At the r2SCAN + spin-orbit coupling level, holes in K2PtAs2 (Cmcm) (remark: The undoped crystal's own electrons and holes change the coefficient by 10 μV/K or more up to 10¹⁸ per cm³ at 300 K, up to 10²⁰ at 600 K and up to 10²⁰ at 900 K, and the second set's often at heavier doping and lower temperature too. Those values hang on the gap, and on giving electrons and holes the same relaxation time. r2SCAN usually makes a gap too narrow. HSE06 gives these bands a gap of 0.86 eV) shows a S at carrier concentration 1e+18 cm⁻³ and T = 600 K of 59 μV/K, a S at carrier concentration 1e+19 cm⁻³ and T = 600 K of 156 μV/K, a S at carrier concentration 1e+20 cm⁻³ and T = 600 K of 253 μV/K and a S at carrier concentration 1e+21 cm⁻³ and T = 600 K of 54 μV/K.
At the r2SCAN+rVV10 level, orthorhombic InBi<sub>2</sub>Se<sub>4</sub>I (#63) shows a K<sub>0</sub> of 29 GPa.
At the DFT-r2SCAN level, chalcopyrite SnMgAs<sub>2</sub> shows a density ρ of 4.39 g/cm³ and a formation energy with respect to competing phases of -40 meV per atom.
At the DFT-r2SCAN level, monoclinic Au<sub>3</sub>Pd<sub>2</sub>Mg<sub>2</sub> (#12) shows a Fermi-level density of states of 0.30 per eV per atom.
According to DFT-r2SCAN, a perovskite IrCaO<sub>3</sub>(100) slab (2 O termination above Ca) has an E<sub>vac</sub> − E<sub>F</sub> of 4.98 eV.
According to r2SCAN + spin-orbit coupling, holes in trigonal Sr<sub>2</sub>H<sub>3</sub>I (#164) has a peak thermoelectric power factor per relaxation time at 300 K of 6.2 ×10¹⁰ W/(m K² s), a peak thermoelectric power factor per relaxation time at 600 K of 14 ×10¹⁰ W/(m K² s) and a peak thermoelectric power factor per relaxation time at 900 K of 20 ×10¹⁰ W/(m K² s).
According to r2SCAN+rVV10, monoclinic Ge<sub>3</sub>Cl<sub>5</sub>F (#8) has an electron effective mass along b of 0.31 m₀, a m<sub>e</sub>* at 18° from [101] of 4.9 m₀ and a m<sub>e</sub>* at 11° from [10−1] of 8.2 m₀.
At the DFT-r2SCAN level, SrPdIn6 (P4/mmm) shows a K<sub>0</sub> of 54 GPa.
According to r2SCAN+U, monoclinic Co<sub>2</sub>LaSr<sub>3</sub>O<sub>8</sub> (#8) has a magnetization M of 0.00 μB per atom. Measurements on La0.5Sr1.5CoO4 (alloy, K2NiF4 type, I4/mmm) find a saturation moment per atom of 0.071 μB (extrapolated to 0 K, vibrating sample magnetometer).
According to r2SCAN shifted to the HSE06 gap, scheelite-type ReAgO<sub>4</sub> has a static refractive index n(0) of 2.18, a high-frequency dielectric constant ε<sub>∞</sub> of 4.73, an index of refraction n for 589 nm light of 2.26, an optical anisotropy Δn in the long-wavelength limit of 0.034, a birefringence Δn at 589 nm of 0.045 and a ν<sub>d</sub> of 19.
At the r2SCAN+rVV10 level, orthorhombic Y<sub>3</sub>NTe<sub>3</sub> (#62) shows a shortest Y–N distance of 2.18 Å and a shortest Y–Te distance of 3.01 Å.
According to DFT-r2SCAN, cubic SnAlRu<sub>2</sub> (#225) has a Fermi-level density of states of 0.31 per eV per atom.
According to DFT-HSE06, NiAs-type MgS (#194) has a calculated E<sub>g</sub> (direct) of 4.65 eV.
According to HSEsol, orthorhombic NiWTi<sub>2</sub> (#71) has an atomic volume of 14.1 Å³/atom.
According to DFT-r2SCAN, triclinic Sr<sub>2</sub>Se<sub>3</sub>O<sub>8</sub> (#2) has an elastic constant C<sub>45</sub> of 1.7 GPa, an elastic constant C<sub>46</sub> of -7.1 GPa and an elastic constant C<sub>56</sub> of -2.9 GPa.
At the r2SCAN+rVV10 level, monoclinic BiLa<sub>4</sub>Sb<sub>2</sub>N<sub>2</sub> (#12) shows a reflectance dip wavelength of 440 nm and a dip reflectance of 36 %.